Simulation summary

Q: What does r²SCAN+U+rVV10 give for NbFeCl₈ (Cmcm)?
A: The volume of the conventional unit cell (40 atoms) is 1068 Å³.

Task: estimate the MACE-MPA-0 (machine-learned potential) result for GaScLa₂O₆ (Fm3̄m).
Answer: cell volume V (40 atoms) 506.2 Å³ and volume per atom 12.65 Å³

Task: estimate the DFT-PBE result for HgZrNSb (P3m1).
Answer: volume of the unit cell (4 atoms) 108.1 Å³

Q: What does optB86b-vdW give for PbB₂S₃F₂ (P31m)?
A: The unit-cell volume is 132.6 Å³ and the number of formula units Z is 1.

Q: What does DFT (r2SCAN) give for In3AlNP3 (Amm2)?
A: The volume of the conventional unit cell (16 atoms) is 341.8 Å³.

Q: What does vdW-DF2 give for Al₅As₄Sb (I4̄)?
A: The conventional cell volume is 523.6 Å³ and the number of atoms in the cell is 20.

Q: What does PET-OMAD-S (machine-learned potential) give for Au₂CuRuLa₄ (Pmm2)?
A: The conventional cell volume (Z = 1) is 201.0 Å³ and the volume per atom is 25.12 Å³.

Q: What does DFT (r2SCAN) give for La3Ag3Sc4Ge6O24 (I4122)?
A: The volume of the conventional unit cell (160 atoms) is 2082 Å³.

Q: What does DFT (r2SCAN) give for Sr4SbBiO (I4mm)?
A: The cell volume is 439.2 Å³, the number of atoms in the cell is 14 and the volume per atom is 31.37 Å³.

Task: estimate the DFT (r2SCAN) result for NdCo2Al (C2/m).
Answer: unit-cell volume 407.3 Å³ and number of formula units Z 6

Q: What does SevenNet-0 (machine-learned potential) give for Mg₂PbSeTe₂ (Cm)?
A: The volume of the unit cell (24 atoms) is 840.3 Å³ and the volume per atom is 35.01 Å³.

Q: What does r²SCANh give for Nb₅Ba₃O₁₄N (P1)?
A: The unit cell volume (Z = 2) is 645.8 Å³.

Q: What does PET-OMat-S (machine-learned potential) give for CoNa₂SiO₄ (C2/m)?
A: The cell volume V (Z = 2) is 158.4 Å³.

Task: estimate the hybrid DFT (HSE06) result for NiGeO₃ (R3̄).
Answer: unit cell volume (hexagonal axes, 30 atoms) 287.7 Å³ and volume per atom 9.590 Å³

Q: What does r²SCAN+U give for FeMnCu₂Y₄O₁₀ (Pm)?
A: The unit cell volume (18 atoms) is 247.9 Å³.

Q: What does DFT (LDA) give for Au₂YSi₂ (I4/mmm)?
A: The cell volume V (10 atoms) is 177.2 Å³ and the volume per atom is 17.72 Å³.

Task: estimate the DFT-PBE result for Zn2SiGeP4 (I-4).
Answer: cell volume 322.4 Å³, number of formula units Z 2 and volume per atom 20.15 Å³

Q: What does r²SCAN+rVV10 give for TiMoS2Te2 (P-6m2)?
A: The unit cell volume is 133.3 Å³ and the number of atoms in the cell is 6.

Q: What does DFT (r2SCAN) give for Be₃N₂ (R3̄c)?
A: The conventional cell volume (hexagonal axes) is 198.9 Å³ and the number of formula units Z is 6.

Task: estimate the DFT-PBEsol result for LiKSe (P6̄m2).
Answer: conventional cell volume (Z = 1) 76.20 Å³

Q: What does r²SCAN+D3(BJ) give for HfCl4 (P2/c) (remark: doubtful)?
A: The unit-cell volume (10 atoms) is 268.4 Å³.

Task: estimate the DFT (r2SCAN) result for Ga₄Re (Im3̄m).
Answer: volume of the conventional unit cell 190.3 Å³ and number of formula units Z 2

Task: estimate the hybrid DFT (HSE06) result for GaAl3P2As2 (Cmm2).
Answer: unit cell volume 346.9 Å³ and number of formula units Z 2

Q: What does DFT-PBEsol give for Mo₃W₂Ta₂ (C2/m)?
A: The conventional cell volume (Z = 2) is 223.5 Å³.

Q: What does r²SCAN+rVV10 give for Ga₃CuBa₄ (Pmm2)?
A: The conventional cell volume is 263.1 Å³ and the number of atoms in the cell is 8.

Task: estimate the r²SCAN+rVV10 result for Bi₂ZnMg₂ (Ibam).
Answer: unit-cell volume (Z = 4) 500.4 Å³

Task: estimate the GAM result for Al₂Zn₂MgBa (P3̄m1).
Answer: cell volume 136.8 Å³ and number of formula units Z 1

Q: What does r²SCAN+rVV10 give for La4YSe5 (I4/mmm)?
A: The unit cell volume is 545.1 Å³ and the number of formula units Z is 2.

Task: estimate the DFT (r2SCAN) result for ZnMg₂P₂ (P3̄m1).
Answer: unit cell volume 182.7 Å³, number of formula units Z 2 and volume per atom 18.27 Å³

Q: What does DFT (r2SCAN) give for CuHf₃Mg₂ (P4/mmm)?
A: The volume of the conventional unit cell is 119.5 Å³, the number of formula units Z is 1 and the volume per atom is 19.92 Å³.

Task: estimate the DFT (r2SCAN) result for Ga₂Au₂Eu (I4/mmm).
Answer: unit-cell volume 207.9 Å³ and number of atoms in the cell 10

Task: estimate the r²SCAN+rVV10 result for cubic perovskite PbRbF₃.
Answer: unit cell volume 108.6 Å³ and number of atoms in the cell 5